Simulation summary

- potassium hexafluorovanadate(V) (KVF6) [R-3m]: PBE+U unit cell volume (hexagonal axes) 379.9 Å³, number of atoms in the cell 24, volume per atom 15.83 Å³
- CuAu-ordered AlGaN2: PBE+D4 volume of the conventional unit cell 43.78 Å³, number of formula units Z 1
- MoReSi2 [P-6m2]: r²SCAN conventional cell volume 57.68 Å³, number of formula units Z 1
- HfAu3 [Pmmn]: PBEsol unit cell volume 140.2 Å³, number of formula units Z 2
- RuCoNi2 [Imm2]: PET-OMat-S (machine-learned potential) cell volume V (8 atoms) 93.20 Å³
- Sc2Pd5Bi3 [C2/m]: r2SCAN+rVV10 conventional cell volume (Z = 8) 1586 Å³
- ZrNi6Ge6 [P6/mmm]: PBE cell volume (Z = 1) 177.2 Å³
- NpGe3 [Pm-3m]: r²SCAN cell volume 76.92 Å³, number of formula units Z 1